Simulation summary

Mo5Nb3 (P4/mmm), on the lattice of Ta5Nb3; PBEsol+DMFT; Sommerfeld coefficient γ: 10.264 mJ/(mol K²)
Cr2W5 (No. 12), -2.4% biaxial strain in the (010) plane; PBEsol+DMFT; Sommerfeld coefficient γ: 10.836 mJ/(mol K²)
Ta2FeCoPt4 (No. 65), on the lattice of Ta2FeCoNi4; PBEsol+DMFT; Sommerfeld coefficient γ: 41.152 mJ/(mol K²)
Hf4TiMo (Amm2); PBEsol+DMFT; Sommerfeld coefficient γ: 17.700 mJ/(mol K²)
IrCo2CuGa4 (No. 166); PBEsol+DMFT; Sommerfeld coefficient γ: 13.056 mJ/(mol K²)
TaRuNi4 (No. 216); PBEsol+DMFT; Sommerfeld coefficient γ: 53.454 mJ/(mol K²)
V2Se3 (Cm), (010) surface, 10.3 Å film; PBEsol+DMFT; Sommerfeld coefficient γ: 19.295 mJ/(mol K²)
Sc4RhCo2Hg (No. 166), +2.4% biaxial strain in the (0001) plane; PBEsol+DMFT; Sommerfeld coefficient γ: 17.184 mJ/(mol K²)
Zn2Ni12CuAg (Cmmm), -2.25% biaxial strain in the (001) plane; PBEsol+DMFT; Sommerfeld coefficient γ: 157.26 mJ/(mol K²)
IrNi (R-3m); PBEsol+DMFT; Sommerfeld coefficient γ: 10.120 mJ/(mol K²)
ScRh3 (No. 221); PBEsol+DMFT; Sommerfeld coefficient γ: 9.996 mJ/(mol K²)
Nb2Al (No. 139); PBEsol+DMFT; Sommerfeld coefficient γ: 9.807 mJ/(mol K²)